(10-1) monoclinic rubidium ozonide surface (space group P2_1/c), O-terminated, with Rb beneath, from the bulk band edges / r2SCAN meta-GGA / surface ionization energy 4.94 eV
(110) luzonite-type In0.25Ga0.75N surface, N-terminated, with 2 Ga beneath, from the bulk band edges / HSE06 hybrid DFT / surface ionization energy 6.53 eV
Sr2AlSbO6 (space group Fm-3m), (100) surface, ending in AlSbO4 over Sr2O2, from the bulk band edges / HSE06 hybrid DFT / surface ionization energy 6.78 eV
(001) triclinic Cd2 Cu1 O8 P2 surface (space group P-1), O-terminated, with O and Cd beneath, from the bulk band edges / HSE06 hybrid DFT / surface ionization energy 7.66 eV
Ca7NbSi4O17F (space group Pc), (010) surface, ending in half a plane of O over O, 2 O (out of 3 O), half a plane of O and Si, from the bulk band edges / HSE06 hybrid DFT / surface ionization energy 9.02 eV
(110) cubic beryllium polonide surface (space group F-43m) / r²SCAN+rVV10 / surface ionization energy 4.90 eV
(01-12) rhombohedral Co1 F6 Pt1 surface (space group R-3), F-terminated, with 2 F beneath, from the bulk band edges / r²SCAN+U / surface ionization energy 8.60 eV
Li2CuO2 (space group Immm), (101) surface / r²SCAN+U+rVV10 / surface ionization energy 3.66 eV
(011) orthorhombic Ba1 S3 Sn1 surface (space group Pnma), Ba-terminated, with S beneath, from the bulk band edges / r²SCAN+rVV10 / surface ionization energy 5.26 eV
(010) orthorhombic Cu2 Ge1 S2 Se2 Zn1 surface (space group Pmn2_1) / r2SCAN meta-GGA / surface ionization energy 5.01 eV
(11-20) hexagonal B6 Br1 Cs3 H12 Se4 surface (space group P6_3mc), terminated by 2 H, with Cs beneath, from the bulk band edges / r2SCAN meta-GGA / surface ionization energy 5.47 eV
(10-10) hexagonal B1 Ba3 O3 P1 surface (space group P6_3/mmc), terminated by 2 O, with Ba2B beneath, from the bulk band edges / HSE06 hybrid DFT / surface ionization energy 2.60 eV